First-principles data

We ran r2SCAN+rVV10 on Rb3Ba2NpS6 in C2/m and found that its band center ε_5f − E_VBM of occupied Np states is -1.03 eV, its occupation n_3p per S atom is 5.0 and its band center ε_3p − E_VBM of occupied S states is -1.53 eV.
When NbC2H6SeCl5 in Cmc2_1 is calculated with r2SCAN+rVV10, the band center ε_4p − E_VBM of occupied Se states is -2.24 eV, the occupation n_3p per Cl atom is 5.3 and the band center ε_3p − E_VBM of occupied Cl states is -2.43 eV.
When Sn2SeS in P2_1/m is calculated with r2SCAN+rVV10, the band center ε_3p − E_VBM of occupied S states is -3.36 eV.
We ran r2SCAN+rVV10 on K2LiSbBr6 in R-3 and found that its band center ε_4p − E_VBM of occupied Br states is -1.89 eV.